- 3R-MoSe2 (R3m): optB86b-vdW volume of the unit cell (hexagonal axes, Z = 3) 184.4 Å³, volume per atom 20.49 Å³
- AlSbO4 (P6_3mc): SevenNet-l3i5 (machine-learned potential) volume of the conventional unit cell 287.3 Å³, number of atoms in the cell 12, volume per atom 23.94 Å³
- Ni4PtSr (P-6m2): PET-OMat-S (machine-learned potential) unit cell volume (6 atoms) 92.84 Å³
- Cu5LiSi2 (Pmm2): DFT (r2SCAN) conventional cell volume (8 atoms) 93.52 Å³